First-principles data

1. CaHoNi2As2 in P63/mmc: r²SCAN+DMFT at 600 K with a fixed double counting (remark: 4f levels left out) proportion of states on the magnetic ions at the poorer edge of the DMFT band gap, defined as 0 if the gap is absent or set by a broad band 0.00 %, electronic heat capacity coefficient by DMFT 4.464 mJ/(mol K²)